DFT results

With r2SCAN, we obtain for HfNiAl [P-62m] an enthalpy of formation of -0.67 eV atom⁻¹.
With r2SCAN, we obtain for CuGeHf [I4/mmm] a hafnium electric field gradient (V$_{zz}$) of -0.61 ×10²¹ V/m², a (V$_{xx}$ − V$_{yy}$)/V$_{zz}$ at the Hf site of 0.00, a modulus of the hafnium nuclear quadrupole coupling e²Qq/h of 49.9 MHz, a max. NQR freq. (Hf) of 10.7 MHz, a copper electric field gradient (V$_{zz}$) of -1.35 ×10²¹ V/m² and a (V$_{xx}$ − V$_{yy}$)/V$_{zz}$ at the Cu site of 0.86.
Calculations on valence-band holes in Ag$_2$GeHgS$_4$ [Pc] with HSE06 + spin-orbit coupling yield a maximum power factor per unit relaxation time (PF/τ) at 300 K of 8.5 ×10¹⁰ W/(m K² s), a maximum power factor per unit relaxation time (PF/τ) at 600 K of 24 ×10¹⁰ W/(m K² s) and a maximum power factor per unit relaxation time (PF/τ) at 900 K of 36 ×10¹⁰ W/(m K² s).
With r2SCAN, we obtain for Mn3Pd12Cd [P4/mmm] a volume of 15.1 Å^3/atom.
Calculations on non-crystalline Sn$_{15.1}$Zn$_{13.5}$Ga$_{11.1}$O$_{60.3}$ with r2SCAN+rVV10 (remark: a learned potential made the glass) yield a mean Born effective charge of gallium of 3.02 e, a mean Born effective charge of oxygen of -2.05 e, a mean Born effective charge of tin of 4.00 e and a mean Born effective charge of zinc of 2.21 e.
Calculations on O$_6$PbSr$_2$Zr [P2$_1$/c] (300 K) with r2SCAN yield a median phonon MFP for thermal transport of 43 nm, a κ-weighted median phonon speed of 2.9 km/s and a thermal-conductivity-weighted median phonon lifetime of 11 ps.
Calculations on interstitial hydrogen paired with tin on the gallium site (H$_\text{i}$–Sn$_\text{Ga}$) in GaInO$_4$Zn [P2/m] (long-range-ordered alloy) with HSE06 yield a metastable (+1/0) CTL above the VBM of 2.22 eV and a metastable donor ionization energy (+1/0) of 0.76 eV.
Calculations on HNaO [P2$_1$/m] with r2SCAN+rVV10 yield a stiffness matrix element C$_{44}$ of 25.2 GPa, a stiffness matrix element C$_{55}$ of 26.5 GPa, a stiffness matrix element C$_{66}$ of 32.8 GPa, a stiffness matrix element C$_{15}$ of 5.4 GPa, a stiffness matrix element C$_{25}$ of -9.1 GPa and a stiffness matrix element C$_{35}$ of 13.2 GPa.
Calculations on Al$_{0.3125}$Ga$_{0.6875}$As$_{0.625}$Sb$_{0.375}$/GaAs grown on GaAs(001) with HSE06 + spin-orbit coupling yield a conduction-band edge of the second layer above that of the first layer of -0.313 eV, a valence-band edge of the first layer above that of the second layer of 0.407 eV, a calculated band gap E$_g$ of the first layer of 1.210 eV and a calculated band gap E$_g$ of the second layer of 1.304 eV.
With r2SCAN+U+rVV10, we obtain for Ag2MnSnCl6 [R-3] an E_above_hull of 45 meV atom⁻¹, a mass density of 4.02 g/cm^3 and a SOC-corrected formation energy of -1.030 eV atom⁻¹.
With r2SCAN+rVV10, we obtain for I$_6$Na$_2$Np [R-3] an enthalpy of formation of -1.29 eV atom⁻¹.
Calculations on Li$_3$O$_{10}$P$_2$V$_2$ [P-1] with r2SCAN+U yield an average Li Bader charge of 0.90 e, an average V Bader charge of 2.14 e, an average P Bader charge of 3.89 e and an average O Bader charge of -1.48 e.
Calculations on the perovskite CaIrO$_3$ (010) surface (CaO termination above O) with r2SCAN yield a work function of 2.96 eV.
With r2SCAN, we obtain for CaF$_6$Rh [R-3] a bulk modulus B$_0$ of 17 GPa.
With r2SCAN, we obtain for Ca3Au2Sn [P4/mmm] (remark: metallic, and in good metals electrons carry most of the heat) a B/G ratio of 1.97, a longitudinal sound velocity v$_L$ of 3.51 km/s, a transverse acoustic velocity of 1.93 km/s, a mean acoustic wave velocity of 2.15 km/s, a Θ$_D$ of 219 K and a minimum lattice thermal conductivity of 0.48 W/m·K.
With r2SCAN+rVV10 shifted to the HSE06 gap, we obtain for Ga$_2$STe$_3$Zn [P1] a calculated energy difference ΔE (absorption onset minus band gap) of 0.28 eV, a photon energy hν at the 10 per micron onset of direct absorption of 2.71 eV, a direct optical absorption coefficient α at λ = 589 nm of 0.17 per μm and a photovoltaic efficiency limit of a 0.5 μm film from direct optical transitions of 16.2 %.
Calculations on Ag$_2$Br$_3$Na [I4/mmm] with r2SCAN+rVV10 yield a calculated smallest direct gap of 3.28 eV.
Calculations on Cu$_3$NO$_3$Se [R3c] with HSE06 yield a calculated energy band gap of 1.72 eV.
Calculations on Au$_2$Ga$_2$Sr [P4/nmm] (at a pressure of 3 GPa) with HSE06 yield an average DOS within approximately ±0.2 eV of the Fermi level of 0.364 states/eV per atom.
With r2SCAN, we obtain for NiPt$_5$Zn$_6$ [P2/m] a nickel electric field gradient (V$_{zz}$) of 2.37 ×10²¹ V/m², a (V$_{xx}$ − V$_{yy}$)/V$_{zz}$ at the Ni site of 0.28, a modulus of the nickel nuclear quadrupole coupling e²Qq/h of 9.30 MHz and a max. NQR freq. (Ni) of 4.71 MHz.
Calculations on Au$_2$PtZn$_3$ [P4/mmm] with r2SCAN yield a perceptual lightness L* of 84, a CIELAB a* of 6, a b* of 10 and a C* of 11.
Calculations on electrons as charge carriers in cubic elpasolite Cs$_2$F$_6$KY with r2SCAN + spin-orbit coupling yield a Seebeck coefficient (1e+18 cm⁻³ doping, 300 K) of -399 μV K⁻¹, a Seebeck coefficient (1e+19 cm⁻³ doping, 300 K) of -209 μV K⁻¹ and a Seebeck coefficient (1e+20 cm⁻³ doping, 300 K) of -66 μV K⁻¹.
With r2SCAN, we obtain for Ba$_3$Mg$_2$O$_{14}$Si$_4$Sr [Cm] a strontium electric field gradient (V$_{zz}$) of 3.83 ×10²¹ V/m², a (V$_{xx}$ − V$_{yy}$)/V$_{zz}$ at the Sr site of 0.72, a modulus of the strontium nuclear quadrupole coupling e²Qq/h of 28.2 MHz, a max. NQR freq. (Sr) of 4.50 MHz, a magnesium electric field gradient (V$_{zz}$) of 2.00 ×10²¹ V/m² and a (V$_{xx}$ − V$_{yy}$)/V$_{zz}$ at the Mg site of 0.16.
Calculations on electrons in Be2SnSiAs4 [I-4] with HSE06 + spin-orbit coupling yield a Seebeck coefficient (1e+18 cm⁻³ doping, 900 K) of -559 μV K⁻¹, a Seebeck coefficient (1e+19 cm⁻³ doping, 900 K) of -366 μV K⁻¹, a Seebeck coefficient (1e+20 cm⁻³ doping, 900 K) of -206 μV K⁻¹ and a Seebeck coefficient (1e+21 cm⁻³ doping, 900 K) of -118 μV K⁻¹.
Calculations on non-crystalline Si$_{18.8}$Al$_{12.7}$B$_{4.7}$O$_{63.8}$ with r2SCAN+rVV10 (remark: a learned potential made the glass) yield a ρ of 2.362 g/cm^3, an elastic modulus (E) of 75.648 GPa, a mean cation coordination number of 3.968, a mean bond distance of 1.654 Å and a formation energy of -2.952 eV atom⁻¹.
Calculations on the In(101)/ML PtSe$_2$ junction with r2SCAN+rVV10 yield an ideal work of separation (unrelaxed) of 0.556 J m-2, an interface distance d of 2.87 Å, a contact work function of 3.88 eV and a vacuum level with the sheet relative to that without it of 0.809 eV.
With r2SCAN, we obtain for La$_2$OSe$_2$ [Ibam] an enthalpy of formation of -2.87 eV atom⁻¹.
Calculations on La$_4$PS$_2$Se [P2/m] with r2SCAN+rVV10 yield a λ at the reflectance dip of 600 nm and a reflectance at the dip minimum of 7 %.
Calculations on F$_8$FeH$_2$Na$_2$ [C2/m] with r2SCAN+U yield a depth of the other spin channel's band edge below the valence band maximum of 0.79 eV and a spin splitting between the conduction band edges of 1.63 eV.
Calculations on the Ca$_3$Ga$_3$Ge$_2$Rh (10-10) surface [P-62m] (17.8-Å-thick slab) with HSE06 yield a work function of 2.95 eV.
Calculations on H$_6$LiTa$_2$ [C2/m] with r2SCAN yield an enthalpy of formation of -0.24 eV atom⁻¹.
With r2SCAN with HSE06 band edges, we obtain for a germanium self-interstitial (Ge$_\text{i}$) in Bi$_{12}$GeO$_{20}$ [I23] (under the most favorable growth conditions for the defect) a defect formation energy with E$_F$ halfway between the VBM and CBM of 1.75 eV.